| compound | symmetry | system | theory | result |
|---|---|---|---|---|
| RbNdP4O12 (rubidium neodymium tetraphosphate) | C2/c | neutral O monovacancy, site 8f at 0.1 0.38 0.44, O-rich | DFT (r2SCAN) | unrelaxed formation energy 5.52 eV; change of net moment without 4f moments 0.0 μB |
| LiYSe2 | R-3m | p-type transport | HSE06 + SOC | highest power factor over relaxation time (300 K) 6.7 ×10¹⁰ W/(m K² s); highest power factor over relaxation time (600 K) 20 ×10¹⁰ W/(m K² s); highest power factor over relaxation time (900 K) 35 ×10¹⁰ W/(m K² s) |
| Zn2AlCr3Se8 | R-3m | at 300 K | DFT (r2SCAN) | lattice thermal conductivity 11 W/(m K); isotopically pure lattice thermal conductivity 12 W/(m K); lattice thermal conductivity in 100 nm grains 5.3 W/(m K); lattice thermal diffusivity 6.2 mm²/s; isochoric heat capacity 1.84 MJ/(m³ K); heat capacity weighted anharmonic linewidth percent of frequency 0.82 |
| SrLaAsSe | R3m | C on the As site | hybrid DFT (HSE06) | transition level above valence band (0/-1) 0.69 eV; transition level below conduction band (0/-1) 0.68 eV |